Simulation summary

Calculations on Al2RuNi (No. 225) with PBE yield a volume of 12.8 Å³ per atom. Calculations on Hf3Fe4LuO12 (No. 1) with r2SCAN+U yield a density of 7.93 g/cm³ and an energy above competing phases of 66 meV/atom. Calculations on Al3Ni5Si2 (No. 123) with PBE yield a density of 6.09 g/cm³, an energy above competing phases of 42 meV/atom, a cohesive energy of 4.87 eV/atom and a states at Fermi level of 0.32 per eV per atom. Experimentally, CdSe (F-43m) has a band gap of 1.7 eV (sphalerite, 300 K, direct). Calculations on zinc-blende CdSe (No. 216) with r2SCAN+D4 yield a theoretical band gap of 1.06 eV. Calculations on Mg3Na4Sb2O10 (No. 2) with r2SCAN yield a theoretical band gap of 3.83 eV. Calculations on a (001)-oriented ordered Mg0.5Zn0.5Se surface (No. 115) with r2SCAN+rVV10 yield a surface ionization energy of 6.44 eV. Calculations on NbGaS4 (No. 10) with PET-OMAD-S+D3(BJ) (machine-learned potential) yield a shear modulus (Hill average) of 30.37 GPa and a Young's modulus (Hill average) of 75.98 GPa. Calculations on CsAcGeTe4 (P21) with r2SCAN+rVV10, at 0 K, by one route yield a spontaneous polarisation of 7.1 μC/cm². With PBE, we obtain for a neutral O vacancy (site 2 of 3) in RuIr3O8 (Cmmm) (24-atom cell, from the pure elements) a formation energy of 3.34 eV. Calculations on SnLaLiP2 (No. 11) with r2SCAN yield a formation energy of -0.92 eV per atom. Calculations on orthorhombic OsB2 (No. 59) ((010) plane strained biaxially by +2.4%, remaining dimensions unchanged) with r2SCAN yield a density of states within about 0.2 eV of the Fermi level of 0.196 states/eV per atom, a Drude plasma energy (mean over directions) of 4.470 eV, a resistivity times mean free path, ρλ (mean over directions) of 15.90 10⁻¹⁶ Ω m², an energy relative to the unstrained cell of 24.81 meV/atom and a mean in-plane stress, positive in tension of 17.02 GPa. With PBE+SOC, we obtain for B2 HfRu (Pm-3m) a density of states within about 0.2 eV of the Fermi level of 0.231 states/eV per atom and a mean Fermi velocity of 7.187 10⁵ m/s.